Calculated properties

With DFT (r2SCAN), we obtain for the copper germanide Cu4Ge (space group I4/m) an elastic constant (C16) of -26.5 GPa.
With DFT (r2SCAN), we obtain for LaCdPO (space group R-3m) an elastic constant (C11) of 150 GPa, an elastic constant (C12) of 58.8 GPa, an elastic constant (C13) of 52.0 GPa, an elastic constant (C33) of 143 GPa, an elastic constant (C44) of 46.3 GPa and an elastic constant (C14) of -1.0 GPa.
Calculations on SrMgAu (space group P4/nmm) with DFT (r2SCAN) yield an elastic constant (C11) of 61.1 GPa, an elastic constant (C12) of 30.9 GPa, an elastic constant (C13) of 35.6 GPa, an elastic constant (C33) of 54.8 GPa, an elastic constant (C44) of 20.4 GPa and an elastic constant (C66) of 12.6 GPa.
Calculations on NiHfTeO6 (space group P-31c) with r2SCAN+U yield an elastic constant (C11) of 297 GPa, an elastic constant (C12) of 151 GPa, an elastic constant (C13) of 74.6 GPa, an elastic constant (C33) of 170 GPa, an elastic constant (C44) of 54.0 GPa and an elastic constant (C15) of -13.9 GPa.
With DFT (r2SCAN), we obtain for Sc2Pt2Ga3Al (space group Cm) an elastic constant (C46) of 0.2 GPa.
With DFT (r2SCAN), we obtain for the scandium vanadium phosphide ScVP (space group Pnma) an elastic constant (C44) of 126 GPa, an elastic constant (C55) of 93.1 GPa and an elastic constant (C66) of 132 GPa.
With DFT (r2SCAN), we obtain for Ba2Pd2Ga3 intermetallic (space group C2/m) an elastic constant (C44) of 43.7 GPa, an elastic constant (C55) of 23.9 GPa, an elastic constant (C66) of 12.5 GPa, an elastic constant (C15) of -10.2 GPa, an elastic constant (C25) of 1.4 GPa and an elastic constant (C35) of 18.9 GPa.
Calculations on Pd5Sn intermetallic (space group C2/m) with DFT (r2SCAN) yield an elastic constant (C44) of 55.9 GPa, an elastic constant (C55) of 41.6 GPa, an elastic constant (C66) of 66.0 GPa, an elastic constant (C15) of 30.5 GPa, an elastic constant (C25) of -4.9 GPa and an elastic constant (C35) of -25.7 GPa.
Calculations on the calcium tantalum nitride Ca5TaN5 (space group Pbcm) with DFT (r2SCAN) yield an elastic constant (C44) of 51.9 GPa, an elastic constant (C55) of 50.9 GPa and an elastic constant (C66) of 26.8 GPa.
Calculations on C2H9N5O7 (space group P-1) with r2SCAN+rVV10 yield an elastic constant (C24) of -4.0 GPa, an elastic constant (C25) of -2.8 GPa, an elastic constant (C26) of 9.2 GPa, an elastic constant (C34) of 5.4 GPa, an elastic constant (C35) of -0.1 GPa and an elastic constant (C36) of 3.6 GPa.
Calculations on the palladium gold selenide PdAuSe4 (space group P2/m) with DFT (r2SCAN) yield an elastic constant (C11) of 44.4 GPa, an elastic constant (C12) of 28.1 GPa, an elastic constant (C13) of 13.8 GPa, an elastic constant (C22) of 125 GPa, an elastic constant (C23) of 29.3 GPa and an elastic constant (C33) of 58.9 GPa.
With r2SCAN+rVV10, we obtain for ordered GeSe0.875S0.125 (space group P-1) an elastic constant (C24) of 0.1 GPa, an elastic constant (C25) of 0.2 GPa, an elastic constant (C26) of 22.1 GPa, an elastic constant (C34) of 0.1 GPa, an elastic constant (C35) of -0.1 GPa and an elastic constant (C36) of 1.0 GPa.
With DFT (r2SCAN), we obtain for the strontium gallium germanide Sr3Ga2Ge4 (space group C2/m) an elastic constant (C44) of 30.8 GPa, an elastic constant (C55) of 31.1 GPa, an elastic constant (C66) of 42.5 GPa, an elastic constant (C15) of 1.8 GPa, an elastic constant (C25) of -5.7 GPa and an elastic constant (C35) of -5.6 GPa.
Calculations on SbBO3 (space group Cc) with r2SCAN+rVV10 and r2SCAN yield an elastic constant (C11) of 92.6 GPa, an elastic constant (C12) of 27.1 GPa, an elastic constant (C13) of 18.0 GPa, an elastic constant (C22) of 126 GPa, an elastic constant (C23) of 26.8 GPa and an elastic constant (C33) of 27.1 GPa.
Calculations on Y4Ru3 intermetallic (space group I-43m) with DFT (r2SCAN) yield an elastic constant (C11) of 183 GPa, an elastic constant (C12) of 57.0 GPa and an elastic constant (C44) of 31.1 GPa.
Calculations on the hafnium nickel silicide Hf3Ni7Si4 (space group C2/m) with DFT (r2SCAN) yield an elastic constant (C11) of 325 GPa, an elastic constant (C12) of 143 GPa, an elastic constant (C13) of 111 GPa, an elastic constant (C22) of 300 GPa, an elastic constant (C23) of 154 GPa and an elastic constant (C33) of 318 GPa.
Calculations on Cs2KPaSe4 (space group P2/m) with r2SCAN+rVV10 yield an elastic constant (C46) of 4.9 GPa.
With r2SCAN+rVV10, we obtain for C10H18N2O7Zn (space group P-1) an elastic constant (C44) of 5.5 GPa, an elastic constant (C55) of 8.6 GPa, an elastic constant (C66) of 10.0 GPa, an elastic constant (C14) of 2.4 GPa, an elastic constant (C15) of 7.5 GPa and an elastic constant (C16) of 1.7 GPa.
With r2SCAN+rVV10, we obtain for Pd2GeO6 (space group C2/m) an elastic constant (C44) of 73.6 GPa, an elastic constant (C55) of 95.0 GPa, an elastic constant (C66) of 82.7 GPa, an elastic constant (C15) of 80.1 GPa, an elastic constant (C25) of 36.0 GPa and an elastic constant (C35) of 86.6 GPa.
With DFT (r2SCAN), we obtain for CoSbTe (space group P2/m) an elastic constant (C46) of -4.4 GPa.
Calculations on double perovskite LiSr2ReO6 (space group Fm-3m) with DFT (r2SCAN) yield an elastic constant (C11) of 164 GPa, an elastic constant (C12) of 75.8 GPa and an elastic constant (C44) of 74.6 GPa.
Calculations on the lithium tantalum oxide Li4TaO4 (space group I4/m) with DFT (r2SCAN) yield an elastic constant (C16) of -9.2 GPa.
Calculations on Ba4FeTaO8 (space group Cmmm) with r2SCAN+U yield an elastic constant (C11) of 202 GPa, an elastic constant (C12) of 77.1 GPa, an elastic constant (C13) of 52.2 GPa, an elastic constant (C22) of 185 GPa, an elastic constant (C23) of 76.2 GPa and an elastic constant (C33) of 202 GPa.
Calculations on MgRuGa (space group Cmcm) with DFT (r2SCAN) yield an elastic constant (C44) of 45.8 GPa, an elastic constant (C55) of 61.9 GPa and an elastic constant (C66) of 68.5 GPa.